Computed values

At the r2SCAN+rVV10 with HSE06 band edges level, a zinc-on-copper antisite in stannite Cu2ZnSiTe4 (I-42m) (remark: further charges may be stable) shows a transition level above valence band (+1/0) of 1.01 eV and a transition level below conduction band (+1/0) of 0.02 eV.
At the HSE06 level, the (10-1) surface of C3H4KN7O (P21) (ending in K (out of KH) over O, H (out of KH) and HN2, from the bulk band edges) shows a surface electron affinity of 0.56 eV.
At the r2SCAN+U level, ScAlCr2O6 (R3) shows a rms displacement along one axis at 0 K (Sc) of 0.039 Å, a rms displacement along one axis at 0 K (Al) of 0.043 Å, a rms displacement along one axis at 0 K (Cr) of 0.035 Å and a rms displacement along one axis at 0 K (O) of 0.050 Å.
At the MACE-MPA-0+D3(BJ) (machine-learned potential) level, TiGeN2O(010) (Cc) (9.0 Å film) shows a surface energy of 1.38 J/m2.
According to r2SCAN+rVV10, BiPoI (P3m1) has a mean Bader charge (Bi) of 0.74 e, a mean Bader charge (Po) of -0.25 e and a mean Bader charge (I) of -0.50 e.
According to vdW-DF-cx, SrPt3Ag2 (P6/mmm) has an energy of formation of -0.40 eV/atom.
At the DD-RSH-CAM level, a sodium-for-tungsten substitution in 2H-WS2 (P6_3/mmc) shows a transition level above valence band (0/-1) of 0.26 eV, a transition level below conduction band (0/-1) of 1.35 eV, a transition level above valence band (-1/-2) of 1.06 eV and a transition level below conduction band (-1/-2) of 0.56 eV.
According to r2SCAN shifted to the HSE06 gap, LaGdCu2O2Te2 (P4mm) has a refractive index at 589 nm (across c) of 3.15 and a refractive index at 589 nm (along c) of 3.03.
At the r2SCAN+U level, Ge2V2O7 (C2/c) shows a density of 4.26 g/cm³ and an energy above competing phases of 58 meV/atom.
At the r2SCAN+U level, Na4Fe2O5(10-2) (P2_1/c) (top layer O, then Na2FeO) shows an outer atoms move out from slab middle (O) of -0.29 Å.
According to TM, ReTe2 (P6_3/mmc) has a density of states within about 0.2 eV of the Fermi level of 0.781 states/eV per atom.
At the r2SCAN level, ScCuZn (P-62m) shows a field gradient Vzz (Sc) of -0.97 ×10²¹ V/m², a field gradient's asymmetry (Sc) of 0.66, a quadrupole coupling size (Sc) of 5.18 MHz, a highest NQR line (Sc) of 1.06 MHz, a field gradient Vzz (Zn) of 1.04 ×10²¹ V/m² and a field gradient's asymmetry (Zn) of 0.60.
At the r2SCAN level, K3Li2ZnF8 (C2/m) shows an energy of formation of -2.75 eV/atom.
According to r2SCAN+rVV10, GeSbF5 (P1) has a distance to the next valence band of 0.16 eV.
According to r2SCAN+rVV10, HfS2(0001) (P6_3/mmc) has a surface energy of 0.15 J/m2.
At the HSE06 level, AuCuIn4 (P4/mmm) (+1% biaxial strain in the (110) plane, other dimensions held) shows a lowest optical phonon at the zone centre (negative if imaginary) of 63.20 cm⁻¹.